Simulation summary

We ran r2SCAN+rVV10 on WSe2(0001) (P6_3/mmc) covered by HfN(100) (Fm-3m) and found that its shortest distance across is 2.95 Å and its interface dipole is -1.85 eV.
When rhombohedral Ba2NH (barium hydride nitride) in R-3m is calculated with DFT-r2SCAN, the strongest infrared line is 101 cm-1, the strongest infrared line's intensity is 3784 km/mol, the total infrared intensity is 8735 km/mol and the highest polar longitudinal frequency is 800 cm-1.
We ran r2SCAN with HSE06 band edges on MgMo on a ZrO2 substrate (remark: a learned potential made the glass; doubtful) and found that its hole barrier is 4.32 eV.
We ran DFT-r2SCAN on rhombohedral Sr6CaZrB6O18 in R-3 and found that its field gradient Vzz (Sr) is -6.14 ×10²¹ V/m², its field gradient's asymmetry (Sr) is 0.86, its quadrupole coupling size (Sr) is 45.3 MHz, its highest NQR line (Sr) is 7.07 MHz, its field gradient Vzz (Ca) is -1.04 ×10²¹ V/m² and its field gradient's asymmetry (Ca) is 0.00.
We ran r2SCAN+U on monoclinic NiLiSi4O10 in P2/c and found that its net magnetic moment is 0.00 μB/atom.
We ran DFT-r2SCAN on orthorhombic Mo4W3V in Pmmm and found that its mean Bader charge (V) is 0.78 e, its mean Bader charge (W) is -0.13 e and its mean Bader charge (Mo) is -0.10 e.
When orthorhombic Ni10ZrSr in Pmmm is calculated with r2SCAN with spin–orbit coupling, the spin magnetisation is 0.27 T.
We ran DFT-r2SCAN on a gallium dopant on a germanium site next to an oxygen vacancy (GaGe–VO) in argutite (germanium oxide) and found that its binding energy (positive if they attract) (Ga_Ge(-1) + v_O(+2) → Ga_Ge–v_O(+1)) is 1.07 eV and its binding energy (positive if they attract) (Ga_Ge(-1) + v_O(0) → Ga_Ge–v_O(-1)) is 0.34 eV.
We ran DFT-HSE06 on O vacancy in amorphous HfO2 (mean over sites) (remark: this method missed its lab check; a learned potential made the glass) and found that its vertical level above valence band (charge -1 to 0) is 3.99 eV, its vertical level below conduction band (charge -1 to 0) is 1.64 eV, its vertical level above valence band (charge -2 to -1) is 4.12 eV and its vertical level below conduction band (charge -2 to -1) is 1.51 eV.
When trigonal CrBe2Ac3O8 in P-3m1 is calculated with r2SCAN+U, the energy above hull is 47 meV/atom, the density is 8.39 g/cm³ and the formation energy with spin-orbit coupling is -3.279 eV/atom.
We ran DFT-HSE06 on cubic In2Pd in Fm-3m and found that its calculated band gap is 0.00 eV.
When tetragonal Al15GaCu4La5 in I4mm is calculated with DFT-r2SCAN, the interband ε2 (0.5 eV) is 74, the interband ε2 (0.75 eV) is 64, the interband ε2 (1 eV) is 45, the interband ε2 (1.25 eV) is 34, the interband ε2 (1.5 eV) is 29 and the interband ε2 (2 eV) is 25.
We ran r2SCAN+U on CaMnP4O12 in C2/c (at 300 K) and found that its cubic forces at classical thermal displacements percent of harmonic is 13 and its four phonon percent of heat carrying phonons scattering is 33.
We ran r2SCAN with HSE06's shift on melt-quenched amorphous 43.8ZrO2–26HfO2–26TiO2–4.2Ta2O5 (mol%) (remark: a learned potential made the glass) and found that its calculated Tauc gap is 4.36 eV and its refractive index at 633 nm is 2.187.
When Fe on Si's site in X2-Y2SiO5 in C2/c is calculated with the study of a defect (r2SCAN, along one configuration coordinate), the width of the defect's emission band at half its height, at 300 K is 0.80 eV and the defect's Huang-Rhys factor is 16.4.
When Ca2Pt7GaAs3 in I-4m2 is calculated with DFT-r2SCAN, the colour CIELAB (L*) is 79, the colour CIELAB (a*) is -1, the colour CIELAB (b*) is 6 and the colour CIELAB (C*) is 6.
When rutile niobium(IV) oxide in P4_2/mnm (pressure: 2.5 GPa) is calculated with DFT-PBEsol, the density of states within about 0.2 eV of the Fermi level is 0.490 states/eV per atom.
When Y2Mn2CoRuGe4 in C222 is calculated with optB88-vdW, the net magnetic moment is 0.57 μB/atom.
When tetragonal Nb3Sr2TlO10 in P4/mmm is calculated with DFT-r2SCAN, the mean electron effective mass is 0.45 m_e.
We ran DFT-r2SCAN on monoclinic Zr3Sc2Si4 in P2_1/c and found that its absorption of a small sphere in water (400 to 700 nm) is 14 μm²/μm³ and its absorption of a small sphere in water (700 to 1350 nm) is 6.7 μm²/μm³.
When hexagonal Pt2Ca in P6_3/mmc is calculated with DFT-r2SCAN, the states at the Fermi level per eV per atom of its element (Ca 3d) is 0.12 and the states at the Fermi level per eV per atom of its element (Pt 5d) is 0.49.
When kesterite SnZnAg2Te4 (ε_biax = +2.25% in the (001) plane) is calculated with DFT-r2SCAN, the volume is 32.6 Å³/atom.
When MgAs4 in P21/c is calculated with DFT-r2SCAN, the elastic constant (C11) is 78.9 GPa, the elastic constant (C12) is 36.2 GPa, the elastic constant (C13) is 29.5 GPa, the elastic constant (C22) is 81.3 GPa, the elastic constant (C23) is 30.5 GPa and the elastic constant (C33) is 101 GPa.
We ran SevenNet-0 (machine-learned potential) on a (110)-oriented surface of tetragonal HoAsO4 (holmium orthoarsenate) in I4_1/amd (slab thickness = 7.5 Å) and found that its surface energy is 0.84 J/m2.